DFT results

C3H7NO2 (P-1)
functional: r²SCAN+D3(BJ)
remark: doubtful: two programs disagree under rVV10
unit cell volume: 230.8 Å³
number of atoms in the cell: 26

Ti (Fddd)
functional: SevenNet-0 (machine-learned potential)
remark: doubtful: it relaxed to a cell whose proportions differ from the given one's by over 8%
unit cell volume (8 atoms): 139.1 Å³

C2 Mo1 Nb1 Zr1 (R3m, No. 160)
functional: PET-OMat-S (machine-learned potential)
unit cell volume (hexagonal axes, Z = 3): 200.0 Å³

Ca$_{2}$ScPuO$_{6}$ (P2$_{1}$/c)
functional: r²SCAN+U
unit cell volume (Z = 2): 263.6 Å³
volume per atom: 13.18 Å³

Cd$_{5}$MgS$_{5}$Te (P3m1)
functional: MACE-MPA-0 (machine-learned potential)
unit cell volume: 327.8 Å³
number of formula units Z: 1

HfSnNO (R3m)
functional: PBE
unit cell volume (hexagonal axes): 196.0 Å³
number of atoms in the cell: 12

Ba$_{4}$Pb$_{2}$HfO$_{8}$ (I4/mmm)
functional: SevenNet-0 (machine-learned potential)
unit cell volume: 611.6 Å³
number of formula units Z: 2

Cs2S2 (Immm)
functional: r²SCAN+rVV10
unit cell volume (8 atoms): 331.7 Å³
volume per atom: 41.46 Å³

Pd$_{5}$Au (P4/mmm)
functional: PET-OMAD-S (machine-learned potential)
unit cell volume (Z = 1): 89.52 Å³

VMoIr$_{6}$ (Fm$\bar{3}$m)
functional: r2SCAN
unit cell volume: 454.7 Å³
number of atoms in the cell: 32
volume per atom: 14.21 Å³

CuSnO$_{2}$ (P4mm)
functional: PBE+D3(BJ)
unit cell volume (Z = 1): 61.21 Å³

Y$_{3}$Te$_{4}$ (C2/m)
functional: r²SCAN+rVV10
unit cell volume (Z = 2): 454.0 Å³
volume per atom: 32.43 Å³

GaZn (P4/mmm)
functional: PET-MAD-S 1.6 (machine-learned potential)
unit cell volume: 33.25 Å³
number of atoms in the cell: 2

ZrSiO4 (P-3m1)
functional: SevenNet-0 (machine-learned potential)
unit cell volume (12 atoms): 275.8 Å³
volume per atom: 22.99 Å³

Ga$_{2}$AlAsTeS$_{2}$ (Cm)
functional: PBEsol
unit cell volume: 333.2 Å³
number of formula units Z: 2

MnCoIn$_{2}$ (P4/mmm)
functional: PET-OMat-S (machine-learned potential)
unit cell volume: 62.24 Å³
number of atoms in the cell: 4

Pd$_{5}$Pt$_{4}$In$_{4}$ (I4/m)
functional: r2SCAN
unit cell volume: 427.2 Å³
number of formula units Z: 2
volume per atom: 16.43 Å³

Hg4CdTe5 (Ima2)
functional: r²SCAN+rVV10
unit cell volume: 1568 Å³
number of atoms in the cell: 40

BaSr$_{2}$Sb$_{2}$ (P$\bar{3}$m1)
functional: r2SCAN
remark: doubtful: two programs disagree under PBEsol
unit cell volume (5 atoms): 215.2 Å³

Zn$_{2}$CuAg (Imma)
functional: LDA
unit cell volume: 216.8 Å³
number of formula units Z: 4

AuIn$_{2}$ (P2$_{1}$/m)
functional: r2SCAN
unit cell volume: 269.8 Å³
number of formula units Z: 4

Cd$_{2}$ZnSe$_{3}$ (P3m1)
functional: PBE
unit cell volume: 166.1 Å³
number of formula units Z: 1
volume per atom: 27.69 Å³

CuGa3P2Se2 (P-4m2)
functional: r2SCAN
unit cell volume: 168.1 Å³
number of formula units Z: 1

ThAlH$_{2}$ (Cmcm)
functional: r²SCAN+rVV10
unit cell volume (Z = 4): 215.4 Å³
volume per atom: 13.46 Å³

thortveitite-type In$_{2}$Ge$_{2}$O$_{7}$
functional: PET-OMAD-S (machine-learned potential)
unit cell volume: 286.4 Å³
number of formula units Z: 2

GdWO$_{4}$Br (P$\bar{1}$)
functional: r²SCAN+U
unit cell volume: 512.7 Å³
number of atoms in the cell: 28

Sc$_{2}$ZrN$_{2}$ (Immm)
functional: r2SCAN
unit cell volume (Z = 2): 141.9 Å³

SnGe$_{4}$CSi$_{2}$ (P1)
functional: PBEsol
unit cell volume: 158.8 Å³
number of formula units Z: 1
volume per atom: 19.85 Å³

NiMn$_{2}$S$_{4}$ (Fd$\bar{3}$m)
functional: PET-OMat-S (machine-learned potential)
unit cell volume (Z = 8): 880.7 Å³

zinc-blende HgSe (F$\bar{4}$3m)
functional: PBE+D3
unit cell volume (8 atoms): 237.0 Å³

Ti$_{2}$WFe$_{3}$ (P4/mmm)
functional: r2SCAN
remark: doubtful
unit cell volume (Z = 1): 80.84 Å³

ordered Mg$_{2}$Hf$_{0.5}$Ti$_{0.5}$O$_{4}$ (P222$_{1}$)
functional: r2SCAN
unit cell volume (28 atoms): 311.9 Å³